According to PBE, CoAg (R-3m) (remark: another spin order may be lower) has a magnetic moment of 1.70 μB per formula unit.